Calculations on ScZrNi (Fmmm) with DFT (r2SCAN) yield a theoretical density of 5.86 g cm⁻³, an E_compound − E_competing phases of 91 meV/atom, a crystal binding energy relative to isolated atoms of 5.06 eV/atom and a DOS at the Fermi level of 1.06 per eV per atom.